DFT results

compound, space group, theory, result
SnMgS2, "P-6m2, No. 187", DFT-LDA, unit cell volume 219.5 Å³; number of formula units Z 2
InSb2Se4, "C2/m, No. 12", rev-vdW-DF2, unit cell volume 369.7 Å³; number of formula units Z 2; volume per atom 26.41 Å³
WMoTe4, P-6m2, rev-vdW-DF2, unit cell volume 153.9 Å³; number of atoms in the cell 6
SrSbS2I, "P21/m, No. 11", DFT (PBEsol), unit cell volume (Z = 2) 325.0 Å³
CuAlS2 (copper aluminium disulphide), "P3m1, No. 156", DFT (PBEsol), unit cell volume (Z = 1) 72.92 Å³
pyrite-type nickel disulphide, "Pa-3, No. 205", DFT-LDA, unit cell volume (12 atoms) 163.4 Å³; volume per atom 13.62 Å³
NaMg4, "I4/mmm, No. 139", r2SCAN meta-GGA, unit cell volume 262.5 Å³; number of formula units Z 2; volume per atom 26.25 Å³
W4GaS8, "F-43m, No. 216", PET-MAD-S 1.6 (machine-learned potential), unit cell volume 922.2 Å³; number of atoms in the cell 52
DyNi4Sn, P6/mmm, DFT (PBE), unit cell volume (Z = 3) 277.6 Å³
Ca5Au2O8, I4/mmm, r2SCAN meta-GGA, unit cell volume 393.4 Å³; number of formula units Z 2
CuIn2PS2, "I-4m2, No. 119", DFT (PBEsol), unit cell volume 267.4 Å³; number of atoms in the cell 12
AgZnAlO3, P21, r2SCAN meta-GGA, unit cell volume (Z = 4) 296.2 Å³; volume per atom 12.34 Å³
Eu2Ir4AlSi4, "Cmcm, No. 63", PBE+U, unit cell volume (44 atoms) 827.6 Å³
Hf3AlN, "Cmcm, No. 63", r2SCAN meta-GGA, unit cell volume (Z = 4) 332.4 Å³
SiGe, Cm, PET-OMat-S (machine-learned potential), unit cell volume (24 atoms) 568.1 Å³
Ag4Zn3Al, I4/mmm, r2SCAN meta-GGA, unit cell volume (Z = 2) 250.9 Å³
Ca2Cu6As5, I4/mmm, r2SCAN meta-GGA, unit cell volume (26 atoms) 444.3 Å³
W4ReAlSi4, "P4/nmm, No. 129", r2SCAN meta-GGA, unit cell volume (20 atoms) 280.4 Å³; volume per atom 14.02 Å³
BaPbTe2, P41212, r2SCAN+rVV10, unit cell volume (Z = 4) 631.5 Å³; volume per atom 39.47 Å³
hexagonal trisodium phosphide, "P63/mmc, No. 194", PET-MAD-S 1.6 (machine-learned potential), unit cell volume 184.6 Å³; number of atoms in the cell 8; volume per atom 23.07 Å³
LuSc3S4F4, "I4mm, No. 107", r2SCAN meta-GGA, unit cell volume (24 atoms) 339.8 Å³; volume per atom 14.16 Å³
MgCu3Al4Sn, "I-4m2, No. 119", r2SCAN meta-GGA, unit cell volume (Z = 2) 306.5 Å³; volume per atom 17.03 Å³
PbCaTiSnO6, F-43m, DFT (PBEsol), unit cell volume 499.4 Å³; number of formula units Z 4
NaLiO2, P63/mmc, DFT (PBEsol), unit cell volume (8 atoms) 81.23 Å³
tetrataenite (NiFe), -, EAM (force field), unit cell volume (Z = 1) 22.67 Å³; volume per atom 11.33 Å³
MgCu2-type SrPt2, -, PET-OMat-S (machine-learned potential), unit cell volume 488.7 Å³; number of atoms in the cell 24
Cu3LaAs2, "P-3m1, No. 164", DFT-LDA, unit cell volume 98.03 Å³; number of atoms in the cell 6
GeSi2, "P3m1, No. 156", Tersoff (force field), unit cell volume 125.1 Å³; number of atoms in the cell 6
Sc2GaSb, "Cmcm, No. 63", r2SCAN meta-GGA, unit cell volume (16 atoms) 365.4 Å³; volume per atom 22.84 Å³
Zn5S3TeSe, "P1, No. 1", DFT (PBEsol), unit cell volume 213.6 Å³; number of atoms in the cell 10
HfS2 (hafnium(IV) sulfide), "Fm-3m, No. 225", DFT-LDA, unit cell volume (12 atoms) 227.1 Å³
3R-molybdenum(IV) selenide, -, optB86b-vdW, "unit cell volume (hexagonal axes, 9 atoms) 184.6 Å³"